DFT results

1. orthorhombic Mo₂Co₃Al intermetallic (space group Cmmm): EAM (force field) (remark: doubtful: it relaxed to a cell whose proportions differ from the given one's by over 8%) unit-cell volume 163.9 Å³, number of formula units Z 2, volume per atom 13.66 Å³
2. tetragonal ordered In₀.₇₅Ga₀.₂₅Sb (space group P4/mmm): DFT-r2SCAN conventional cell volume 217.6 Å³, number of atoms in the cell 8
3. monoclinic SiAsS₃ (space group C2/m): r2SCAN+rVV10 unit-cell volume (20 atoms) 446.0 Å³
4. tetragonal LaRuSn intermetallic (space group P4/nmm): DFT-r2SCAN unit cell volume 151.9 Å³, number of formula units Z 2, volume per atom 25.32 Å³